First-principles data

Ba<sub>3</sub>SnN [P4/mmm] was studied in r²SCAN, where its volume of the conventional unit cell equals 169.9 Å³ and its number of formula units Z equals 1.
SnCdO<sub>2</sub> [P4mm] was studied in PBE+D3(BJ), where its volume of the conventional unit cell equals 68.11 Å³ and its number of atoms in the cell equals 4.
Within GGA-PBEsol, WTi<sub>3</sub>Si<sub>2</sub>Ge<sub>2</sub> [Pm] is found to have a volume of the conventional unit cell of 120.6 Å³, a number of atoms in the cell of 8 and a volume per atom of 15.07 Å³.
BiRh2Te3 [Pc] was studied in r²SCAN, where its volume of the conventional unit cell equals 291.8 Å³, its number of atoms in the cell equals 12 and its volume per atom equals 24.32 Å³.